Simulation summary

orthorhombic Mg3PdRh (Cmcm, No. 63) by DFT (r2SCAN) => Rh 4d PDOS per atom integrated over occupied states 9.0, rhodium 4d band centre (filled states only, Fermi level at zero) -2.05 eV, Pd 4d PDOS per atom integrated over occupied states 9.6, palladium 4d band centre (filled states only, Fermi level at zero) -3.35 eV
MgGe(PO4)2 (C2/m), at 600 K by DFT (r2SCAN) => median mean free path of heat-carrying phonons 11 nm, κ-weighted median phonon speed 4.2 km s⁻¹, median relaxation time of heat-carrying phonons 2.4 ps
Laves phase Bi2K (331) surface by DFT (r2SCAN) => surface energy 0.2 J/m^2
orthorhombic PZr3 (Pnma, No. 62) by DFT (r2SCAN) => mean atoms-in-molecules (AIM) charge on Zr 0.70 e, mean atoms-in-molecules (AIM) charge on P -2.10 e